First-principles data

| crystal | symmetry | system | functional | remark | result |
|---|---|---|---|---|---|
| TmTl(100) deposited on arsenic pentoxide (100) | - | - | r2SCAN+rVV10 | - | shortest interfacial contact distance 2.00 Å; interface dipole barrier -2.63 eV |
| trigonal MgLi3B6C6 | P-31m, #162 | - | r2SCAN | - | theoretical band gap E_g 0.00 eV |
| Nb6V2W | P-1 | - | r2SCAN | - | E_form 0.02 eV atom⁻¹ |
| MgRh2Bi | I4/mmm | - | r2SCAN | - | DOS at E_F with SOC 0.27 per eV per atom |
| tetragonal Ga2ZnGeN4 | I-42m, #121 | substitutional Ni on the Zn site | HSE06 | - | donor level (+/0) above E_v 0.60 eV; donor level (+/0) below E_c 2.39 eV |
| Bi2Fe2Al2O9 | Pbam | - | r2SCAN+U shifted to the HSE06 gap | - | absorption threshold for vertical transitions at α = 1 μm⁻¹ 3.81 eV; theoretical excess of the optical onset over the energy gap 0.09 eV; absorption threshold for vertical transitions at α = 10 μm⁻¹ 4.24 eV; direct absorption coefficient at 589 nm 0.00 per μm; η_max of an ideal 0.5 μm thick solar cell (direct transitions only) 0.2 % |
| BaAu3 | R-3m | - | r2SCAN | - | daylight transmission at 10 nm thickness 46 %; spectral width of the indefinite-permittivity range 0.00 eV; average interband dielectric loss factor ε″ over the 800–2500 nm band 30 |
| scandium monoselenide (100) deposited on InGaSb2(001) [zincblende (100)] | - | - | r2SCAN+rVV10 | this method failed a lab check: work of separation | W_sep 0.83 J m⁻² |
| hexagonal ScTlS2 | P63/mmc, #194 | - | r2SCAN | - | valence-band separation E_v1 − E_v2 0.83 eV |
| olivine-type Mn2SiS4 | - | - | r2SCAN | - | avg. Bader vol. (Mn) 11.7 Å3; avg. Bader vol. (Si) 5.8 Å3; avg. Bader vol. (S) 27.1 Å3 |
| monoclinic IrMg5 | C2/m, #12 | - | r2SCAN | - | second-order elastic constant C44 58.5 GPa; second-order elastic constant C55 37.7 GPa; second-order elastic constant C66 57.1 GPa; second-order elastic constant C15 -14.4 GPa; second-order elastic constant C25 -8.9 GPa; second-order elastic constant C35 28.2 GPa |
| PaP2S6 | P42/m | - | r2SCAN+rVV10 | - | average Bader charge of Pa 2.27 e; average Bader charge of P 1.35 e; average Bader charge of S -0.83 e |